{"formula": "K2Al2Sb2O7", "sg": "P-3m1", "xc": "r2SCAN", "mean on site force constant (K) [N/m]": 34, "mean on site force constant (Al) [N/m]": 461, "mean on site force constant (Sb) [N/m]": 398, "mean on site force constant (O) [N/m]": 254}
{"formula": "Cs2Al2Sb2O7", "sg": "P-3m1", "xc": "r2SCAN", "mean on site force constant (Cs) [N/m]": 47, "mean on site force constant (Al) [N/m]": 448, "mean on site force constant (Sb) [N/m]": 382, "mean on site force constant (O) [N/m]": 244}
{"formula": "lithium zirconium nitride (Li2ZrN2)", "sg": "P-3m1", "xc": "r2SCAN", "mean on site force constant (Li) [N/m]": 93, "mean on site force constant (Zr) [N/m]": 288, "mean on site force constant (N) [N/m]": 196}
{"formula": "delta′-Ti2N", "sg": "I41/amd", "xc": "r2SCAN", "mean on site force constant (Ti) [N/m]": 231, "mean on site force constant (N) [N/m]": 272}
{"formula": "CaCu3Sn4O12", "sg": "Im-3", "xc": "r2SCAN", "mean on site force constant (Ca) [N/m]": 70, "mean on site force constant (Cu) [N/m]": 210, "mean on site force constant (Sn) [N/m]": 421, "mean on site force constant (O) [N/m]": 216}
{"formula": "Ba2MnZrSe5", "sg": "Cmc21", "xc": "r2SCAN+rVV10", "mean on site force constant (Ba) [N/m]": 73, "mean on site force constant (Mn) [N/m]": 107, "mean on site force constant (Zr) [N/m]": 118, "mean on site force constant (Se) [N/m]": 93}
{"formula": "K4SnTe2Se2", "sg": "Pnma", "xc": "r2SCAN+rVV10", "mean on site force constant (K) [N/m]": 26, "mean on site force constant (Sn) [N/m]": 189, "mean on site force constant (Te) [N/m]": 62, "mean on site force constant (Se) [N/m]": 84}
{"formula": "MnOF", "sg": "Imma", "xc": "r2SCAN+U", "mean on site force constant (Mn) [N/m]": 339, "mean on site force constant (O) [N/m]": 242, "mean on site force constant (F) [N/m]": 108}